| crystal | symmetry | functional | energy above the ground-state hull [meV/atom] | E$_{coh}$ per atom [eV per atom] | electronic density of states at the Fermi level N(E$_{F}$) [per eV per atom] | bare electronic specific heat coefficient γ [mJ/(mol K²)] | mass density [g/cc] | formation energy per atom including spin-orbit coupling [eV per atom] |
|---|---|---|---|---|---|---|---|---|
| CoRuRh2Ir4 | P2/m | r2SCAN | 45 | 6.29 | 1.02 | 19.20 | 17.25 | -0.001 |